{"formula": "K2 Na1 O12 Pu3", "sg": "R-3m, No. 166", "xc": "r²SCAN+U", "formation energy relative to the convex hull [meV/atom]": 104, "theoretical density [g/cm³]": 5.83}
{"formula": "Mn1 Pt5", "sg": "C2/m, No. 12", "xc": "r2SCAN meta-GGA", "E_form [eV atom⁻¹]": -0.3}
{"formula": "Ge1 H6 N2 S3 Zn1", "sg": "R3, No. 146", "xc": "HSE06 hybrid DFT", "magnetization M [μB/atom]": 0.0}
{"formula": "Pt1 Sb2 Sr3", "sg": "Pnma, No. 62", "xc": "r²SCAN+SOC", "valence-band spin splitting [meV]": 0.00, "valence-band spin-splitting strength αv [eV Å]": 0.00, "CB spin splitting [meV]": 0.00, "spin-splitting strength α in the conduction band [eV Å]": 0.00}
{"formula": "Ge1 Os1 Re3 Tc5", "sg": "Pm, No. 6", "xc": "r2SCAN meta-GGA", "bulk modulus [GPa]": 332}
{"formula": "amorphous Y0.4O0.6", "case": "substitutional S impurity at the O site (SO), mean value for the sites sampled", "xc": "HSE06 hybrid DFT", "remark": "this method failed its lab check; a learned potential made the glass; the carrier often lies away from the defect", "transition level ε(0/-) measured from the VBM [eV]": 4.79, "transition level ε(0/-) measured down from the CBM [eV]": 0.36}
{"formula": "Rb1 S2 Tl3", "sg": "P-4m2, No. 115", "case": "P = 0.5 GPa", "xc": "HSE06 hybrid DFT", "remark": "without LO-TO splitting", "top zone-centre optical mode [cm⁻¹]": 180}
{"formula": "Ce1 Eu1 Li1 Se3", "sg": "Cmcm, No. 63", "xc": "r²SCAN+rVV10", "cell volume per atom [Å³ per atom]": 26}
{"formula": "SrCa3Sn2", "sg": "Pmc21", "case": "(001) surface, ending in Sr over Ca, from the bulk band edges", "xc": "HSE06 hybrid DFT", "E_vac − E_VBM [eV]": 2.2}
{"formula": "Na1 O1 Rb1", "sg": "P4/nmm, No. 129", "case": "temperature: 300 K", "xc": "r2SCAN meta-GGA", "lattice thermal conductivity (κl) along [100] [W/(m K)]": 2.4, "lattice contribution to the b-axis thermal conductivity [W/(m K)]": 2.4, "κL along c [W/(m K)]": 1.1}
{"formula": "zinc-blende GaAs", "sg": "F-43m, No. 216", "case": "S-C pair (SAs–CAs)", "xc": "HSE06 hybrid DFT", "total magnetic moment in charge state 0 [μB]": 0}
{"formula": "Al1 O6 Y3", "sg": "Cmc21, No. 36", "case": "substitutional Mg impurity at the Y site (MgY), Wyck. 8b, frac. coords. 0.19 0.39 0.04", "xc": "r²SCAN with HSE06 band edges", "0–0 transition energy for electron capture starting from charge state 0 [eV]": 4.63, "reorganization energy for electron capture by the q = 0 defect [eV]": 1.45, "avg. phonon energy (e⁻ capture at q = 0) [meV]": 59, "lower bound on the Huang–Rhys factor S for electron capture in charge state 0": 24.8, "classical CC-diagram barrier to nonradiative electron trapping by a defect of charge 0 [eV]": 1.74, "PL peak position for radiative electron capture by the 0 charge state [eV]": 3.18}